First-principles data

DFT (PBEsol) predicts that O3-KCrS2 has a conventional cell volume (hexagonal axes) of 235.5 Å³ and a number of formula units Z of 3.

r2SCAN meta-GGA gives CaB2C2 (I4/mcm) a unit cell volume of 211.2 Å³, a number of atoms in the cell of 20 and a volume per atom of 10.56 Å³.

r2SCAN+rVV10 predicts that TlCrSnS4 (Pm) has a cell volume of 169.6 Å³ and a number of atoms in the cell of 7.

r2SCAN meta-GGA predicts that AgSn2 (I4/mcm) has a volume of the conventional unit cell (Z = 4) of 284.5 Å³ and a volume per atom of 23.71 Å³.

HSE06 hybrid DFT gives PbHg2ZnTe4 (P-4m2) a cell volume of 291.7 Å³ and a number of atoms in the cell of 8.

r2SCAN meta-GGA gives Sc5Pt4Ga (P4/mmm) a volume of the unit cell of 179.5 Å³ and a number of formula units Z of 1.

r2SCAN+D3(BJ) predicts that MgV2Cl6 (C2/m) (remark: not the ground state) has a cell volume of 390.1 Å³ and a number of atoms in the cell of 18.

MACE-MPA-0 (machine-learned potential) predicts that ZrCuGa (Pnma) has a volume of the conventional unit cell of 200.8 Å³ and a number of formula units Z of 4.

PET-MAD-S 1.6+D3(BJ) (machine-learned potential) gives PbF4 (C2/c) a cell volume of 246.0 Å³ and a number of atoms in the cell of 20.

MS-B86bl gives Zr2Ti2CuAg (P4mm) a cell volume (Z = 1) of 109.6 Å³.

r2SCAN meta-GGA gives BaGa2Se4 (I4/m) a cell volume (Z = 2) of 406.5 Å³ and a volume per atom of 29.03 Å³.

r2SCANh predicts that La2MgTiO6 (P21/c) has a volume of the unit cell of 242.6 Å³ and a number of atoms in the cell of 20.

r2SCAN meta-GGA predicts that Ti3CSe (Cmcm) has a unit cell volume of 276.0 Å³ and a number of atoms in the cell of 20.

r2SCAN+rVV10 gives RbCuO (I4/mmm) a volume of the unit cell (Z = 8) of 509.8 Å³.

PET-OMAD-S (machine-learned potential) predicts that SnPb (Fm-3m) has a volume of the unit cell of 241.9 Å³ and a number of formula units Z of 4.

DFT (PBE) predicts that rock-salt PrN (Fm-3m) has a volume of the unit cell of 142.7 Å³ and a number of formula units Z of 4.